Simulation summary

Crystal	Symmetry	Case	Method	Remark	Surface energy per unit area [J/m^2]
PaIr	Cmcm	(111) surface	r2SCAN	-	1.47
B2AlAsSb2	P3m1	(11-20) facet, 5.7 Å slab	PBE	doubtful: it includes the strain energy of another functional's geometry	0.88